Compound	Space group	System	Theory	Remark	Result
F6 Ni1 Sn2	P-3	no spin	rVV10	-	E − E(FM start) 1243 meV per Ni atom
Co1 Ni2 Pt1	P4/mmm	-	EAM (force field)	-	minimum optical phonon frequency ω_min at the Γ point (imaginary modes negative) 150.6 cm⁻¹
Bi1 P1 Pb1 Sr2	P2_1/m	-	HSE06	-	calculated bandgap energy 0.41 eV
Ti2AlN(0001) (P6_3/mmc) on Mn5Ge3(11-20) (P6_3/mcm)	-	-	r²SCAN+rVV10	-	separation work 4.03 J m-2; shortest nearest-neighbor distance across the interface 2.44 Å; ΔΦ (film relative to the substrate) 0.276 eV
strontium stannate (010) (Pnma)/calcium sulfide (100) (Fm-3m) heterojunction	-	-	r²SCAN+rVV10 with HSE06 band edges	-	VBO (film relative to the substrate) -1.78 eV; CBO (film relative to the substrate) -1.60 eV
barium titanate/Sr0.5Pb0.5Sn0.25Ti0.75O3 on a (001) SrTiO3 substrate	-	-	a dielectric-dependent hybrid + SOC	-	VBO (first layer relative to the second layer) -0.493 eV; calculated bandgap of the first layer 3.203 eV; calculated bandgap of the second layer 2.719 eV
C20H24F6N6O2Si	P-1	-	r2SCAN	-	bandgap (r2SCAN, SOC not included) 2.94 eV
C1 Hf2 N4	P-3m1	V_C[0], C-rich	r2SCAN	-	formation energy without structural relaxation 8.29 eV; change in total magnetization 2 μB
F7 Na2 Ni1 V1	Imma	-	HSE06	-	E_form -2.98 eV/atom
KBiS2	R-3m	Ni on Bi's site	r²SCAN+rVV10 with HSE06 band edges	further charges may be stable	number of singly occupied orbitals in the +3 charge state 0.00; number of singly occupied orbitals in the +2 charge state 1; number of singly occupied orbitals in the 0 charge state 1; number of singly occupied orbitals in the -1 charge state 2
K(H2SeO3)(HSeO3)	P21/c	-	r²SCAN+rVV10	-	Bader partial charge averaged over K sites 0.88 e; Bader partial charge averaged over H sites 0.65 e; Bader partial charge averaged over Se sites 2.08 e; Bader partial charge averaged over O sites -1.16 e
Ag6 Zn5	C2/m	-	r2SCAN	-	reflectance at a wavelength of 450 nm 73 %; reflectance at a wavelength of 550 nm 76 %; reflectance at a wavelength of 633 nm 78 %; reflectance at a wavelength of 650 nm 78 %